Simulation summary

Formula	Symmetry	Case	Method	Remark	Lowest optical phonon at the zone centre (negative if imaginary) [cm⁻¹]
Al2B	#164	-	HSE06+D3(BJ)	-	304.2
Ba2Pb2P2O	#139	-	GAM	-	-69.85
Mg6NbV2Pb3	C2/m	-	GGA-PBEsol	-	60.92
C16H10O4S10	#2	at 1 GPa	PET-MAD-S 1.6+D3(BJ) (machine-learned potential)	-	45.00
scandium oxysulphide	#15	-	SevenNet-l3i5 (machine-learned potential)	-	139.1
TlGa3Al2N6	#156	-	r²SCAN	-	48.96
Au3AgCu2	P4/mmm	-	LDA	doubtful: it relaxed to a cell whose proportions differ from the given one's by over 8%	69.91
VSe2	P42/mnm	-	r²SCAN	doubtful: it relaxed to a cell whose proportions differ from the given one's by over 8%	37.62
HfAuCu4	#216	at 8 GPa	HSE06	-	111.3
Zr2SiAsTe2	#115	+2.25% biaxial strain in the (001) plane	r²SCAN+D3(BJ)	-	68.65
BaCa4Cd	#123	-3% biaxial strain in the (001) plane	GGA-PBEsol	-	33.23
Hg2Cd2Se3Te	#6	+1.5% biaxial strain in the (100) plane, other dimensions held	PET-OMAD-S+D3(BJ) (machine-learned potential)	-	14.72